DFT results

At the r²SCAN level, lithium metaborate (LiBO₂) (I4̄2d, No. 122) shows a unit-cell volume (16 atoms) of 114.1 Å³ and a volume per atom of 7.130 Å³.

At the GGA-PBEsol level, Cu2InGaS4 (I-4) shows a unit-cell volume (16 atoms) of 312.2 Å³.

At the DFT-LDA level, Sn₂ScLa₂ (Immm, No. 71) shows a unit-cell volume of 288.4 Å³, a number of formula units Z of 2 and a volume per atom of 28.84 Å³.

According to r²SCAN+U, MnPb₂SiO₆ (C2/c, No. 15) has a unit-cell volume of 557.6 Å³ and a number of atoms in the cell of 40.

At the SevenNet-l3i5 (machine-learned potential) level, manganese(II) oxide (MnO) (Cmc2₁, No. 36) (remark: doubtful: it relaxed to a cell whose proportions differ from the given one's by over 8%) shows a unit-cell volume of 112.7 Å³, a number of atoms in the cell of 8 and a volume per atom of 14.09 Å³.

According to PET-OMat-S (machine-learned potential), Ni₃MnS₄ (P4̄3m, No. 215) has a unit-cell volume of 137.6 Å³, a number of atoms in the cell of 8 and a volume per atom of 17.20 Å³.

According to GGA-PBE, InCsO₂ (I4̄2d, No. 122) has a unit-cell volume (Z = 4) of 349.8 Å³.

According to r²SCAN, fluorite-type In₂Pt has a unit-cell volume (12 atoms) of 262.9 Å³ and a volume per atom of 21.91 Å³.

At the r²SCAN level, Y₃CH₅ (P6̄2m, No. 189) shows a unit-cell volume (9 atoms) of 116.2 Å³.

According to r²SCAN, TiCoBiSrO₆ (P4mm, No. 99) has a unit-cell volume of 259.6 Å³, a number of formula units Z of 2 and a volume per atom of 12.98 Å³.

At the r²SCAN+rVV10 level, Cr₂LuLaCSi₂ (Cmcm, No. 63) shows a unit-cell volume of 468.3 Å³, a number of formula units Z of 4 and a volume per atom of 16.73 Å³.

At the r²SCAN level, Bi₂RuFeLa₆ (R3m, No. 160) shows a unit-cell volume (hexagonal axes, Z = 3) of 924.8 Å³.

According to GGA-PBEsol, ZrSiC₂ (P6₃mc, No. 186) has a unit-cell volume (Z = 2) of 105.1 Å³.

At the r²SCAN level, FeMnSi (Pnma, No. 62) shows a unit-cell volume (Z = 4) of 146.9 Å³.

According to HSE, Ga₇P₅Sb₂ (R3m, No. 160) has a unit-cell volume (hexagonal axes, Z = 3) of 952.4 Å³ and a volume per atom of 22.68 Å³.

At the GGA-PBEsol level, CdAu₆Y₂ (I4/mmm, No. 139) shows a unit-cell volume (18 atoms) of 351.7 Å³ and a volume per atom of 19.54 Å³.

According to PET-OMat-S (machine-learned potential), ordered Sn₀.₅Ge₀.₅ (R3̄m, No. 166) has a unit-cell volume (hexagonal axes) of 364.8 Å³ and a number of atoms in the cell of 12.

According to CHGNet 0.3.0 (machine-learned potential), Al₁₂As₉SbP₂ (Pm, No. 6) has a unit-cell volume (Z = 1) of 561.0 Å³ and a volume per atom of 23.38 Å³.

According to r²SCAN, scheelite-type BaWO4 (I41/a) has a unit-cell volume of 408.5 Å³, a number of formula units Z of 4 and a volume per atom of 17.02 Å³.

According to RPBE, rock-salt lead selenide (Fm3̄m, No. 225) has a unit-cell volume of 248.3 Å³, a number of atoms in the cell of 8 and a volume per atom of 31.04 Å³.

At the r²SCAN+rVV10 level, Cs2K2Mg3F10 (I4/mmm) shows a unit-cell volume (34 atoms) of 498.1 Å³.

At the r²SCAN level, AlNiAgTi (F4̄3m, No. 216) shows a unit-cell volume (16 atoms) of 231.3 Å³.

At the GGA-PBE level, PtCoFe₂ (Immm, No. 71) shows a unit-cell volume (8 atoms) of 102.6 Å³.

At the GGA-PBEsol level, ordered PbTe₀.₂₅S₀.₇₅ (Pm3̄m, No. 221) shows a unit-cell volume of 221.6 Å³ and a number of atoms in the cell of 8.

At the r²SCAN level, YCaC₄ (P4/nmm, No. 129) shows a unit-cell volume of 176.8 Å³ and a number of atoms in the cell of 12.

According to PET-OMat-S (machine-learned potential), w-boron arsenide has a unit-cell volume of 56.02 Å³ and a number of atoms in the cell of 4.

According to HSE, La₂Mg (Cmcm, No. 63) has a unit-cell volume of 412.9 Å³ and a number of formula units Z of 4.

According to r²SCAN+rVV10, reidite-type hafnium silicate has a unit-cell volume of 231.6 Å³ and a number of formula units Z of 4.

According to GGA-PBEsol, Sn₅Al₂Ti₄Ge (Cm, No. 8) has a unit-cell volume (24 atoms) of 447.1 Å³.

According to SevenNet-0 (machine-learned potential), α-Ti (P63/mmc) has a unit-cell volume (2 atoms) of 34.82 Å³.

At the r²SCAN+D3(BJ) level, Pt₂SnS₃Se₃ (P3m1, No. 156) shows a unit-cell volume (9 atoms) of 191.7 Å³.

According to GGA-PBEsol, Mo₉Ti₂Ta (Immm, No. 71) has a unit-cell volume (Z = 2) of 370.1 Å³ and a volume per atom of 15.42 Å³.